r2SCAN meta-GGA run on Ta6Si2O9N2 in P-3m1 finished: volume of the unit cell = 216.2 Å³, number of formula units Z = 1
rev-vdW-DF2 run on rocksalt PbTe finished: volume of the unit cell = 287.7 Å³, number of atoms in the cell = 8
r2SCAN meta-GGA run on lanthanum gadolinium vanadium nitride (La2GdV2N6) in I4/mmm finished: volume of the unit cell (22 atoms) = 292.6 Å³
PET-OMat-S (machine-learned potential) run on lithium nickel oxide (LiNiO2) in Fddd finished: volume of the unit cell = 548.4 Å³, number of formula units Z = 16, volume per atom = 8.568 Å³
r2SCAN+rVV10 run on PtSBr2 in P-1 finished: volume of the unit cell = 203.7 Å³, number of formula units Z = 2, volume per atom = 25.46 Å³
r2SCAN meta-GGA run on gamma-MnS finished: volume of the unit cell = 85.56 Å³, number of formula units Z = 2
r2SCAN meta-GGA run on lanthanum rhodium germanide (LaRhGe3) in I4mm finished: volume of the unit cell = 198.3 Å³, number of formula units Z = 2
r2SCAN meta-GGA run on intermetallic Cu5Zn in P-62m finished: volume of the unit cell (Z = 1) = 70.44 Å³, volume per atom = 11.74 Å³
r2SCAN meta-GGA run on scandium manganese arsenide (ScMnAs) in P-62m finished: volume of the unit cell = 151.6 Å³, number of atoms in the cell = 9
r2SCAN meta-GGA run on intermetallic Hf2Ti3Fe in R-3m finished: volume of the unit cell (hexagonal axes, 18 atoms) = 308.9 Å³
optB86b-vdW run on FeIr7 in Fm-3m (remark: not the ground state) finished: volume of the unit cell (32 atoms) = 451.6 Å³, volume per atom = 14.11 Å³
SevenNet-l3i5 (machine-learned potential) run on SrCu2GeSe4 in I-42m finished: volume of the unit cell = 386.9 Å³, number of atoms in the cell = 16
DFT (PBEsol) run on Si6Sn3Ge2C in P3 finished: volume of the unit cell = 256.8 Å³, number of formula units Z = 1
r2SCAN meta-GGA run on chalcopyrite BeSnAs2 in I-42d finished: volume of the unit cell (Z = 4) = 356.3 Å³
PET-OMAD-S (machine-learned potential) run on Al2NP in P3m1 finished: volume of the unit cell = 59.89 Å³, number of formula units Z = 1
r2SCAN+U run on Zn7BeFe4(PO4)8 in P1 finished: volume of the unit cell (Z = 1) = 617.2 Å³
GFN1-xTB (tight binding) run on Al3P2As in C222 finished: volume of the unit cell = 514.5 Å³, number of atoms in the cell = 24
MACE-MPA-0 (machine-learned potential) run on ilmenite MgTiO3 finished: volume of the unit cell (hexagonal axes) = 319.1 Å³, number of atoms in the cell = 30
vdW-DF-cx run on SrIBr in P-3m1 finished: volume of the unit cell = 244.7 Å³, number of formula units Z = 2
PET-OMAD-S (machine-learned potential) run on strontium lithium phosphide (SrLiP) in P63/mmc finished: volume of the unit cell = 129.1 Å³, number of formula units Z = 2, volume per atom = 21.52 Å³
PET-OMAD-S (machine-learned potential) run on Nb6C3N2 in C2/m finished: volume of the unit cell (Z = 2) = 257.4 Å³
r2SCAN meta-GGA run on intermetallic ScNi2Pt2Au in Imm2 finished: volume of the unit cell = 179.3 Å³, number of atoms in the cell = 12
r2SCAN meta-GGA run on hafnium niobium carbide (Hf5NbC6) in C2/m finished: volume of the unit cell = 294.0 Å³, number of formula units Z = 2
SOGGA11 run on intermetallic RuCoGa2 in C2/m finished: volume of the unit cell (8 atoms) = 106.3 Å³, volume per atom = 13.29 Å³